According to r2SCAN, V6RhGa [No. 200] ((110) in-plane biaxial strain of -2.25%, no out-of-plane cell relaxation) has a density of electronic states g(E) within roughly 0.2 eV on either side of the Fermi level of 0.933 states/eV per atom, a ΔE vs. the undeformed cell of 21.82 meV/atom and a mean biaxial stress (tension positive) of -12.05 GPa. At the HSE06 level, niobium on the magnesium site (NbMg) in corundum-type Mg4Nb2O9 (Wyckoff 4d, x = 1/3, y = 2/3, z = 0.31) shows an acceptor ionization energy (-1/0) of 4.43 eV, a transition level ε(-1/0) measured down from the CBM of 0.85 eV, a transition level ε(-2/-1) measured from the VBM of 5.07 eV and a transition level ε(-2/-1) measured down from the CBM of 0.21 eV. According to r2SCAN+U, Li2BaMnV2O8 [No. 147] has an electron density-of-states effective mass of 10 m_0, a 300 K effective density of conduction-band states NC of 8.1e+20 cm^-3, a CB1–CB2 separation within the CBM spin channel of 0.00 eV, a hole eff. mass of 13 m_0, a density-of-states mass md* for holes of 11 m_0 and a NV (300 K) of 9.5e+20 cm^-3. According to r2SCAN, YZrNi4Ga2 [No. 187] has an EFG Vzz (Y) of -6.42 ×10²¹ V/m², an Y quadrupolar asymmetry parameter ηQ of 0.00, an EFG Vzz (Zr) of -4.04 ×10²¹ V/m², a Zr quadrupolar asymmetry parameter ηQ of 0.00, an unsigned quadrupole coupling constant (QCC) of Zr of 17.2 MHz and a highest Zr NQR frequency of 5.15 MHz. According to PBEsol, Ga6AlPSb6 [No. 44] ((001) in-plane biaxial strain of -2%) has a volume of 26.6 Å^3/atom. At the r2SCAN level, Ti5BSb3 [P63/mcm] shows a volume-normalized absorption cross section of a small nanosphere in water (400–700 nm) of 13 μm²/μm³ and a volume-normalized absorption cross section of a small nanosphere in water (700–1350 nm) of 5.5 μm²/μm³. At the MS-B86bl level, ZnTiBr6 [No. 148] shows a directionally averaged hole effective mass (harmonic mean) of 0.712 m_0. At the r2SCAN level, AgAlTeS [I212121] shows a refractive index for light polarized along the a axis of 2.526, a refractive index for light polarized along the b axis of 2.599 and a nc of 2.541.